First-principles data

At the r2SCAN level, CaAgSb (Pnma, #62) shows an electric field gradient Vzz at Sb of 15.7 ×10²¹ V/m², an EFG asymmetry parameter η at the Sb site of 0.62, an absolute value of the nuclear quadrupole coupling constant of antimony of 207 MHz and a frequency of the uppermost Sb NQR line of 58.2 MHz.

At the r2SCAN+rVV10 level, GeVTe3 (P-1, #2) shows an electric field gradient Vzz at Ge of -6.34 ×10²¹ V/m², an EFG asymmetry parameter η at the Ge site of 0.34, an absolute value of the nuclear quadrupole coupling constant of germanium of 30.1 MHz, a frequency of the uppermost Ge NQR line of 4.96 MHz, an electric field gradient Vzz at V of -4.62 ×10²¹ V/m² and an EFG asymmetry parameter η at the V site of 0.86.

According to r2SCAN, K4PaNb3O12 (Im-3m, #229) has an electric field gradient Vzz at K of 1.39 ×10²¹ V/m², an EFG asymmetry parameter η at the K site of 0.00, an absolute value of the nuclear quadrupole coupling constant of potassium of 2.02 MHz, a frequency of the uppermost K NQR line of 1.01 MHz, an electric field gradient Vzz at Pa of 0.00 ×10²¹ V/m² and an electric field gradient Vzz at Nb of -9.61 ×10²¹ V/m².

At the r2SCAN level, Ni14IrSn (Amm2) shows an electric field gradient Vzz at Sn of -11.3 ×10²¹ V/m² and an EFG asymmetry parameter η at the Sn site of 0.48.

At the r2SCAN+rVV10 level, C9H13CuIN9S3 (P-1, #2) shows an electric field gradient Vzz at Cu of 7.21 ×10²¹ V/m², an EFG asymmetry parameter η at the Cu site of 0.12, an absolute value of the nuclear quadrupole coupling constant of copper of 38.3 MHz, a frequency of the uppermost Cu NQR line of 19.2 MHz, an electric field gradient Vzz at I of 13.1 ×10²¹ V/m² and an EFG asymmetry parameter η at the I site of 0.58.

At the r2SCAN level, ScAlGe (Pnma, #62) shows an electric field gradient Vzz at Sc of -1.43 ×10²¹ V/m², an EFG asymmetry parameter η at the Sc site of 0.39, an absolute value of the nuclear quadrupole coupling constant of scandium of 7.58 MHz, a frequency of the uppermost Sc NQR line of 1.60 MHz, an electric field gradient Vzz at Al of 1.19 ×10²¹ V/m² and an EFG asymmetry parameter η at the Al site of 0.55.

At the r2SCAN level, CeMg2Ag4 (I4/mmm) shows an electric field gradient Vzz at Mg of 0.14 ×10²¹ V/m², an EFG asymmetry parameter η at the Mg site of 0.26, an absolute value of the nuclear quadrupole coupling constant of magnesium of 0.651 MHz, a frequency of the uppermost Mg NQR line of 0.193 MHz, an electric field gradient Vzz at Ag of 5.98 ×10²¹ V/m² and an EFG asymmetry parameter η at the Ag site of 0.15.

At the r2SCAN+U+rVV10 level, K2TlCrBr6 (P21/c, #14) shows an electric field gradient Vzz at K of -1.01 ×10²¹ V/m², an EFG asymmetry parameter η at the K site of 0.71, an absolute value of the nuclear quadrupole coupling constant of potassium of 1.47 MHz, a frequency of the uppermost K NQR line of 0.796 MHz, an electric field gradient Vzz at Tl of 3.32 ×10²¹ V/m² and an EFG asymmetry parameter η at the Tl site of 0.57.

According to r2SCAN, La2Co3PtAs4 (P-4m2) has an electric field gradient Vzz at La of -1.68 ×10²¹ V/m², an EFG asymmetry parameter η at the La site of 0.69, an absolute value of the nuclear quadrupole coupling constant of lanthanum of 8.37 MHz and a frequency of the uppermost La NQR line of 1.70 MHz.

According to r2SCAN+rVV10, YScAsTe (R3m, #160) has an electric field gradient Vzz at Y of -1.58 ×10²¹ V/m², an EFG asymmetry parameter η at the Y site of 0.00, an electric field gradient Vzz at Sc of 0.14 ×10²¹ V/m², an EFG asymmetry parameter η at the Sc site of 0.00, an absolute value of the nuclear quadrupole coupling constant of scandium of 0.764 MHz and a frequency of the uppermost Sc NQR line of 0.164 MHz.

According to r2SCAN, Sc4Ga3Al (Pmm2, #25) has an electric field gradient Vzz at Al of 0.82 ×10²¹ V/m², an EFG asymmetry parameter η at the Al site of 0.30, an absolute value of the nuclear quadrupole coupling constant of aluminum of 2.91 MHz and a frequency of the uppermost Al NQR line of 0.858 MHz.

At the r2SCAN+U+rVV10 level, Mn2PtI8 (C2/m, #12) shows an electric field gradient Vzz at Mn of 3.02 ×10²¹ V/m², an EFG asymmetry parameter η at the Mn site of 0.71, an absolute value of the nuclear quadrupole coupling constant of manganese of 24.1 MHz and a frequency of the uppermost Mn NQR line of 6.69 MHz.

According to r2SCAN+U, CdCoF6 (R-3, #148) has an electric field gradient Vzz at Cd of -0.50 ×10²¹ V/m², an EFG asymmetry parameter η at the Cd site of 0.00, an electric field gradient Vzz at Co of 14.4 ×10²¹ V/m², an EFG asymmetry parameter η at the Co site of 0.00, an absolute value of the nuclear quadrupole coupling constant of cobalt of 146 MHz and a frequency of the uppermost Co NQR line of 31.3 MHz.

At the r2SCAN level, Fe4Co (I4/m, #87) shows an electric field gradient Vzz at Fe of 0.87 ×10²¹ V/m², an EFG asymmetry parameter η at the Fe site of 0.51, an electric field gradient Vzz at Co of 0.56 ×10²¹ V/m², an EFG asymmetry parameter η at the Co site of 0.00, an absolute value of the nuclear quadrupole coupling constant of cobalt of 5.71 MHz and a frequency of the uppermost Co NQR line of 1.22 MHz.

According to r2SCAN+rVV10, RbTlThBr6 (P-31c, #163) has an electric field gradient Vzz at Rb of 1.85 ×10²¹ V/m², an EFG asymmetry parameter η at the Rb site of 0.00, an absolute value of the nuclear quadrupole coupling constant of rubidium of 5.96 MHz, a frequency of the uppermost Rb NQR line of 2.98 MHz, an electric field gradient Vzz at Tl of 6.17 ×10²¹ V/m² and an EFG asymmetry parameter η at the Tl site of 0.00.

According to r2SCAN+rVV10, BaGeS2 (Pmc21, #26) has an electric field gradient Vzz at Ba of -6.87 ×10²¹ V/m², an EFG asymmetry parameter η at the Ba site of 0.14, an absolute value of the nuclear quadrupole coupling constant of barium of 39.2 MHz, a frequency of the uppermost Ba NQR line of 19.7 MHz, an electric field gradient Vzz at Ge of -16.7 ×10²¹ V/m² and an EFG asymmetry parameter η at the Ge site of 0.09.

According to r2SCAN, TlNi2S2 (I4/mmm, #139) has an electric field gradient Vzz at Tl of 0.16 ×10²¹ V/m², an EFG asymmetry parameter η at the Tl site of 0.00, an electric field gradient Vzz at Ni of -2.57 ×10²¹ V/m², an EFG asymmetry parameter η at the Ni site of 0.00, an absolute value of the nuclear quadrupole coupling constant of nickel of 10.1 MHz and a frequency of the uppermost Ni NQR line of 5.03 MHz.

According to r2SCAN, YVFe10Co (Imm2, #44) has an electric field gradient Vzz at Co of -3.60 ×10²¹ V/m², an EFG asymmetry parameter η at the Co site of 0.38, an absolute value of the nuclear quadrupole coupling constant of cobalt of 36.6 MHz and a frequency of the uppermost Co NQR line of 7.72 MHz.

According to r2SCAN+rVV10, Ba2NpSe4 (Pbam, #55) has an electric field gradient Vzz at Ba of -6.98 ×10²¹ V/m², an EFG asymmetry parameter η at the Ba site of 0.50, an absolute value of the nuclear quadrupole coupling constant of barium of 39.8 MHz and a frequency of the uppermost Ba NQR line of 20.7 MHz.

At the r2SCAN+rVV10 level, LaTh4Se5 (C2/m, #12) shows an electric field gradient Vzz at La of 0.61 ×10²¹ V/m², an EFG asymmetry parameter η at the La site of 0.98, an absolute value of the nuclear quadrupole coupling constant of lanthanum of 3.02 MHz and a frequency of the uppermost La NQR line of 0.581 MHz.

At the r2SCAN+rVV10 level, C18H13AuFP (P-1, #2) shows an electric field gradient Vzz at P of -7.02 ×10²¹ V/m², an EFG asymmetry parameter η at the P site of 0.11, an electric field gradient Vzz at F of 26.5 ×10²¹ V/m² and an EFG asymmetry parameter η at the F site of 0.18.

According to r2SCAN+rVV10, GdI (R-3m) has an electric field gradient Vzz at Gd of -5.40 ×10²¹ V/m², an EFG asymmetry parameter η at the Gd site of 0.00, an absolute value of the nuclear quadrupole coupling constant of gadolinium of 166 MHz, a frequency of the uppermost Gd NQR line of 82.9 MHz, an electric field gradient Vzz at I of 6.45 ×10²¹ V/m² and an EFG asymmetry parameter η at the I site of 0.01.

At the r2SCAN level, Ag2TaV2S6 (P-1) shows an electric field gradient Vzz at V of -4.13 ×10²¹ V/m², an EFG asymmetry parameter η at the V site of 0.62, an absolute value of the nuclear quadrupole coupling constant of vanadium of 5.20 MHz and a frequency of the uppermost V NQR line of 1.07 MHz.

According to r2SCAN, YTiSb (I4/mmm, #139) has an electric field gradient Vzz at Sb of 2.71 ×10²¹ V/m², an EFG asymmetry parameter η at the Sb site of 0.42, an absolute value of the nuclear quadrupole coupling constant of antimony of 35.6 MHz and a frequency of the uppermost Sb NQR line of 10.3 MHz.

At the r2SCAN+rVV10 level, Rb4Cl3F (Cmmm, #65) shows an electric field gradient Vzz at F of 0.42 ×10²¹ V/m² and an EFG asymmetry parameter η at the F site of 0.04.

At the r2SCAN level, PdIn3 (Pnma, #62) shows an electric field gradient Vzz at Pd of 0.39 ×10²¹ V/m², an EFG asymmetry parameter η at the Pd site of 0.19, an absolute value of the nuclear quadrupole coupling constant of palladium of 6.17 MHz and a frequency of the uppermost Pd NQR line of 1.84 MHz.

At the r2SCAN+rVV10 level, C9H15NO4 (P-1, #2) shows an electric field gradient Vzz at N of -2.46 ×10²¹ V/m², an EFG asymmetry parameter η at the N site of 0.13, an absolute value of the nuclear quadrupole coupling constant of nitrogen of 1.21 MHz and a frequency of the uppermost N NQR line of 0.951 MHz.

At the r2SCAN level, Pd8Zn2In (C2/m) shows an electric field gradient Vzz at Zn of -1.56 ×10²¹ V/m², an EFG asymmetry parameter η at the Zn site of 0.16, an absolute value of the nuclear quadrupole coupling constant of zinc of 4.60 MHz, a frequency of the uppermost Zn NQR line of 1.37 MHz, an electric field gradient Vzz at In of -4.31 ×10²¹ V/m² and an EFG asymmetry parameter η at the In site of 0.63.

At the r2SCAN level, La2Rh6B (Fm-3m, #225) shows an electric field gradient Vzz at La of 0.00 ×10²¹ V/m², an electric field gradient Vzz at Rh of -5.75 ×10²¹ V/m², an EFG asymmetry parameter η at the Rh site of 0.00 and an electric field gradient Vzz at B of 0.00 ×10²¹ V/m².

At the r2SCAN level, Ca2ZnGa6 (C2/m, #12) shows an electric field gradient Vzz at Ca of -0.31 ×10²¹ V/m², an EFG asymmetry parameter η at the Ca site of 0.98, an absolute value of the nuclear quadrupole coupling constant of calcium of 0.310 MHz and a frequency of the uppermost Ca NQR line of 0.060 MHz.

According to r2SCAN, YScCTe (P-3m1, #164) has an electric field gradient Vzz at Y of 1.39 ×10²¹ V/m², an EFG asymmetry parameter η at the Y site of 0.00, an electric field gradient Vzz at Sc of 0.79 ×10²¹ V/m², an EFG asymmetry parameter η at the Sc site of 0.00, an absolute value of the nuclear quadrupole coupling constant of scandium of 4.20 MHz and a frequency of the uppermost Sc NQR line of 0.901 MHz.

According to r2SCAN, PtPb2 (I4/mcm) has an electric field gradient Vzz at Pb of 8.03 ×10²¹ V/m².